[r²SCAN] LaAuSn (P63mc), +2% biaxial strain in the (0001) plane: lowest optical phonon frequency at Γ (imaginary shown as negative) = 50.67 cm⁻¹